BaCdOTe (P63mc) was studied in PET-OMAD-S+D3(BJ) (machine-learned potential), where its G_VRH equals 19.82 GPa, its E_Hill equals 52.32 GPa, its c11 equals 84.61 GPa, its c12 equals 51.56 GPa, its c13 equals 31.60 GPa and its c33 equals 55.79 GPa.
Sc3HfAl2C2 (P3m1) was studied in SevenNet-l3i5 (machine-learned potential), where its G_VRH equals 54.87 GPa, its E_Hill equals 137.2 GPa, its c11 equals 157.1 GPa, its c12 equals 47.99 GPa, its c13 equals 63.95 GPa and its c33 equals 159.3 GPa.
In2Al4N3As3 (P3m1) was studied in PET-MAD-S 1.6 (machine-learned potential), where its G_VRH equals 39.36 GPa, its E_Hill equals 103.6 GPa, its c11 equals 132.4 GPa, its c12 equals 60.29 GPa, its c13 equals 68.93 GPa and its c33 equals 205.3 GPa.
Within PET-OMAD-S (machine-learned potential), Li2MgGa (Fm-3m) is found to have a G_VRH of 19.67 GPa, an E_Hill of 49.38 GPa, a c11 of 41.35 GPa, a c12 of 29.80 GPa, a c44 of 41.77 GPa and a VRH Poisson's ratio of 0.255.
Ca2AgAs (Fm-3m) was studied in GGA-PBEsol, where its G_VRH equals 30.72 GPa, its E_Hill equals 76.70 GPa, its c11 equals 100.7 GPa, its c12 equals 25.86 GPa, its c44 equals 26.91 GPa and its VRH Poisson's ratio equals 0.248.
Within PET-OMAD-S (machine-learned potential), In2Ga5As6Sb (R3m) is found to have a G_VRH of 29.50 GPa, an E_Hill of 75.49 GPa, a c11 of 102.1 GPa, a c12 of 36.58 GPa, a c13 of 30.15 GPa and a c33 of 115.5 GPa.
Within PET-OMat-S (machine-learned potential), Ga8N7Sb (I-42m) is found to have a G_VRH of 74.27 GPa, an E_Hill of 187.7 GPa, a c11 of 205.3 GPa, a c12 of 95.95 GPa, a c13 of 101.0 GPa and a c33 of 185.7 GPa.
Within GGA-PBEsol, CaIn2O4 (calcium indium oxide) (Cmcm) is found to have a G_VRH of 65.71 GPa, an E_Hill of 171.5 GPa, a VRH Poisson's ratio of 0.305, an aggregate compressional wave velocity V_P of 6.102 km/s and a polycrystalline shear wave velocity of 3.232 km/s.
Within PET-OMat-S (machine-learned potential), La2YSn (P4/mmm) is found to have a G_VRH of 23.24 GPa, an E_Hill of 59.10 GPa, a c11 of 65.50 GPa, a c12 of 23.21 GPa, a c13 of 35.91 GPa and a c33 of 69.99 GPa.
Sr2AlVO6 (Fm-3m) was studied in GGA-PBEsol, where its G_VRH equals 118.8 GPa, its E_Hill equals 293.8 GPa, its c11 equals 311.7 GPa, its c12 equals 122.4 GPa and its c44 equals 138.4 GPa.
Mg2Cd2CoCu3 (P4/mmm) (2 + 2 superlattice) was studied in DFT-LDA (remark: doubtful), where its G_VRH equals 34.84 GPa, its E_Hill equals 94.27 GPa, its c11 equals 192.7 GPa, its c12 equals 26.62 GPa, its c13 equals 99.01 GPa and its c33 equals 128.0 GPa.
Ba3Sr3Sn2O2 (R-3m) (superlattice with 1/1 periodicity) was studied in MACE-MPA-0 (machine-learned potential), where its G_VRH equals 30.92 GPa, its E_Hill equals 75.49 GPa, its VRH Poisson's ratio equals 0.221, its aggregate compressional wave velocity V_P equals 4.086 km/s, its polycrystalline shear wave velocity equals 2.446 km/s and its θ_D from the mean sound velocity equals 258.3 K.
HgZn4S4Te (R3m) was studied in GGA-PBEsol, where its G_VRH equals 25.69 GPa, its E_Hill equals 68.17 GPa, its c11 equals 99.00 GPa, its c12 equals 49.93 GPa, its c13 equals 42.01 GPa and its c33 equals 125.0 GPa.
Ga2Al2P3Sb (R3m) was studied in GGA-PBEsol, where its G_VRH equals 39.56 GPa, its E_Hill equals 100.3 GPa, its c11 equals 128.2 GPa, its c12 equals 45.54 GPa, its c13 equals 38.03 GPa and its c33 equals 150.1 GPa.
Within GGA-PBEsol, Ga7As6Sb (I-4m2) is found to have a G_VRH of 40.68 GPa, an E_Hill of 101.2 GPa, a c11 of 127.8 GPa, a c12 of 23.05 GPa and a c13 of 47.07 GPa.
HfTiS4 (Imma) was studied in PET-OMAD-S (machine-learned potential), where its G_VRH equals 29.02 GPa, its E_Hill equals 71.87 GPa, its largest normal-mode wavenumber at the simulation cell's Brillouin-zone center equals 341.4 cm⁻¹, its VRH Poisson's ratio equals 0.238, its aggregate compressional wave velocity V_P equals 4.179 km/s and its polycrystalline shear wave velocity equals 2.449 km/s.
ZrNbAs (I4/mmm) was studied in HSE06 hybrid DFT, where its G_VRH equals 60.95 GPa, its E_Hill equals 162.9 GPa, its c11 equals 204.9 GPa, its c12 equals 184.5 GPa, its c13 equals 94.23 GPa and its c33 equals 336.6 GPa.
CaHfSiGeO7 (P1) was studied in MACE-MPA-0+D3(BJ) (machine-learned potential), where its G_VRH equals 59.93 GPa, its E_Hill equals 156.6 GPa, its VRH Poisson's ratio equals 0.306, its aggregate compressional wave velocity V_P equals 6.543 km/s, its polycrystalline shear wave velocity equals 3.456 km/s and its θ_D from the mean sound velocity equals 489.5 K.
Within MACE-MPA-0 (machine-learned potential), Ca5Tl4Sn (P4/mmm) is found to have a G_VRH of 18.05 GPa, an E_Hill of 45.00 GPa, a c11 of 46.01 GPa, a c12 of 21.81 GPa, a c13 of 20.82 GPa and a c33 of 47.72 GPa.
Within PET-OMAD-S (machine-learned potential), TaTiMo2P4 (Pmm2) is found to have a G_VRH of 117.8 GPa, an E_Hill of 293.4 GPa, a VRH Poisson's ratio of 0.246, an aggregate compressional wave velocity V_P of 6.712 km/s, a polycrystalline shear wave velocity of 3.897 km/s and a θ_D from the mean sound velocity of 527.0 K.
MgMnCoPt (P-43m) was studied in MACE-MPA-0 (machine-learned potential), where its G_VRH equals 51.64 GPa, its E_Hill equals 138.0 GPa, its largest normal-mode wavenumber at the simulation cell's Brillouin-zone center equals 334.1 cm⁻¹, its ΔE relative to the F-43m configuration equals 2.139 meV atom⁻¹ and its VRH Poisson's ratio equals 0.337.
Ti3MoRu2 (Cmmm) was studied in PET-OMAD-S (machine-learned potential), where its G_VRH equals 67.60 GPa, its E_Hill equals 181.2 GPa, its VRH Poisson's ratio equals 0.340, its aggregate compressional wave velocity V_P equals 5.748 km/s, its polycrystalline shear wave velocity equals 2.827 km/s and its θ_D from the mean sound velocity equals 388.0 K.
SnGe3SSe3 (R3m) was studied in PET-OMat-S (machine-learned potential), where its G_VRH equals 20.55 GPa, its E_Hill equals 51.40 GPa, its c11 equals 77.08 GPa, its c12 equals 22.44 GPa, its c13 equals 23.71 GPa and its c33 equals 36.13 GPa.
SrPt2Ga3 (P6/mmm) was studied in SevenNet-l3i5 (machine-learned potential), where its G_VRH equals 18.87 GPa, its E_Hill equals 52.77 GPa, its c11 equals 96.28 GPa, its c12 equals 62.59 GPa, its c13 equals 90.17 GPa and its c33 equals 181.4 GPa.